FeNi4Al6 in Immm | r²SCAN | volume of the conventional unit cell: 276.5 Å³ | number of formula units Z: 2
Ru3Cu2Co2 in C2/m, no. 12 | MACE-MPA-0 (machine-learned potential) | cell volume (Z = 2): 176.7 Å³ | volume per atom: 12.62 Å³
Y2MoO5 in P2/m, no. 10 | r²SCAN | volume of the unit cell: 422.4 Å³ | number of atoms in the cell: 32
rhombohedral WS2 | PBE+D3(BJ) | cell volume V (hexagonal axes): 156.2 Å³ | number of atoms in the cell: 9
K2Mn2PAs in P4mm, no. 99 | GGA-PBE | conventional cell volume: 173.4 Å³ | number of formula units Z: 1
Nb2CN in P-3m1 | GGA-PBEsol | unit cell volume: 128.3 Å³ | number of formula units Z: 3
Ga3Al2BN6 in P3m1, no. 156 | HSE | volume of the unit cell: 121.8 Å³ | number of formula units Z: 1
FePt2Mn in Pmmm, no. 47 | HISS (remark: not the ground state; doubtful: the cell isn't fully relaxed) | volume of the unit cell (Z = 1): 59.85 Å³
Y2SiTe in R-3m, no. 166 | r2SCAN+rVV10 | cell volume (hexagonal axes, 12 atoms): 327.1 Å³
LuIr2Ga in Cmcm | r²SCAN | cell volume V: 272.2 Å³ | number of atoms in the cell: 16
GaRuO4 in P21/c, no. 14 | r²SCAN | volume of the unit cell: 124.0 Å³ | number of formula units Z: 2
HgCd3S4 in R3m, no. 160 | Stillinger-Weber (force field) | unit cell volume (hexagonal axes): 597.8 Å³ | number of atoms in the cell: 24
Tl2AgBr2Cl2 in Pmm2 | r2SCAN+rVV10 | cell volume V: 223.3 Å³ | number of atoms in the cell: 7
LiYCdAs2 in P3m1, no. 156 | r²SCAN | conventional cell volume (5 atoms): 110.4 Å³
CuFePb in P4/nmm | r²SCAN | unit-cell volume (6 atoms): 101.7 Å³
V3Te4 in C2/m, no. 12 | r²SCAN | volume of the unit cell (14 atoms): 343.3 Å³
inverse trirutile Cr2WO6 in P42/mnm, no. 136 | r²SCAN | cell volume V (Z = 2): 186.1 Å³
ScPt2Sn in P63/mmc, no. 194 | r²SCAN | cell volume V (8 atoms): 149.1 Å³
Sn3GeS4Se4 in P2/m, no. 10 | rev-vdW-DF2 | unit cell volume (12 atoms): 287.2 Å³
K4CdSb2 in R-3m | r2SCAN+rVV10 | cell volume (hexagonal axes, Z = 3): 921.9 Å³ | volume per atom: 43.90 Å³
cubic CsPbCl3 in Pm-3m | CHGNet 0.3.0 (machine-learned potential) | volume of the conventional unit cell: 189.4 Å³ | number of atoms in the cell: 5
Sn2PtS6 in P-3m1, no. 164 | PBE+D3(BJ) | unit cell volume: 187.5 Å³ | number of atoms in the cell: 9
VSeCl in P21/m | HSE06+D3(BJ) (remark: doubtful: the cell isn't fully relaxed) | unit cell volume (6 atoms): 121.1 Å³
TiPdGe in P-62m, no. 189 | GGA-PBEsol | conventional cell volume: 137.1 Å³ | number of atoms in the cell: 9
cubic double perovskite Sr2AlTaO6 | revTPSS | conventional cell volume: 477.2 Å³ | number of formula units Z: 4
Ti3VC3N in R3m | r²SCAN | conventional cell volume (hexagonal axes, 24 atoms): 231.4 Å³
Cu2InAl3 in Fmm2, no. 42 | GGA-PBE | unit-cell volume: 391.3 Å³ | number of formula units Z: 4
Rb7InGe8Te12 in R3, no. 146 | r2SCAN+rVV10 | unit-cell volume (hexagonal axes): 3100 Å³ | number of atoms in the cell: 84 | volume per atom: 36.90 Å³
GdAgZnP2 in P3m1 | r²SCAN | conventional cell volume (5 atoms): 97.80 Å³
HfZrO4 in P-4m2, no. 115 | PET-OMAD-S (machine-learned potential) | unit cell volume (6 atoms): 65.87 Å³ | volume per atom: 10.98 Å³
Pd2GeSi in P21, no. 4 | GGA-PBEsol | volume of the unit cell: 119.1 Å³ | number of atoms in the cell: 8 | volume per atom: 14.89 Å³
Mn4Fe2InGa in Pmmm, no. 47 | GGA-PBEsol | cell volume V (8 atoms): 100.2 Å³